CrSbSe2 in R-3m, #166 | HSE06 hybrid DFT | calculated band gap 0.00 eV
BiNiBa4O8 in Cmmm, #65, uniaxial [001] strain of +3% | MACE-MPA-0 (machine-learned potential) | volume 17.3 Å³/atom
BaGa2Se4 in Cccm, (023) surface | r2SCAN meta-GGA (remark: may be polar) | surface energy 0.41 J/m2
WZrCdO6 in P42nm, #102 | r2SCAN meta-GGA | hole mass (in the ab plane) 2.2 m_e | hole mass (along c) 2.8 m_e
NaZnPO4 in P21/c, O vacancy, site 4e at 0.31 0.64 0.09 | DD-RSH-CAM (remark: further charges may be stable) | transition level above valence band (+2/0) 4.81 eV | transition level below conduction band (+2/0) 4.20 eV
SnPt4Sr2As3 in P-4m2, #115 | r2SCAN meta-GGA | states at Fermi level with spin-orbit coupling 0.56 per eV per atom
Ga3AlN4 in P-43m, N on Ga's site | r²SCAN with HSE06 band edges | unpaired electrons (charge +2) 0.00 | unpaired electrons (charge +1) 1 | unpaired electrons (charge 0) 0.00 | unpaired electrons (charge -1) 1
thallium hexafluorophosphate (TlPF6) in R-3m, #166, (0001) plane strained biaxially by +1.6% | HSE06 hybrid DFT | calculated smallest direct gap 7.457 eV